First-principles data

formula  symmetry  method  remark  result
Rb₂BaO₂  P3̄m1  r2SCAN+rVV10  -  calculated smallest valence-to-conduction band separation at the same k-point 1.97 eV
Cs₃ScU₂Te₆  C2/m  r2SCAN+rVV10  -  calculated smallest valence-to-conduction band separation at the same k-point 0.26 eV
Tm3B5O12  Pmna  HSE06  4f levels left out  calculated smallest valence-to-conduction band separation at the same k-point 7.25 eV
Cs₂SnAs₂O₆  P3̄m1  r2SCAN  -  calculated smallest valence-to-conduction band separation at the same k-point 3.44 eV; calculated band gap with SOC 2.90 eV
GaAlS₃  Cc  HSE06  -  calculated smallest valence-to-conduction band separation at the same k-point 3.34 eV; calculated band gap with SOC 3.34 eV; crystallographic density D_x 2.88 g/cm³; energy relative to competing phases 22 meV atom⁻¹
AgCd2PaO6  C2/m  r2SCAN  -  calculated smallest valence-to-conduction band separation at the same k-point 1.64 eV; calculated band gap with SOC 1.41 eV
CsRb₃Cu₂P₂  Pm  HSE06  -  calculated smallest valence-to-conduction band separation at the same k-point 1.70 eV; calculated band gap with SOC 1.69 eV
CsUVBr₆  P312  HSE06  -  calculated smallest valence-to-conduction band separation at the same k-point 3.06 eV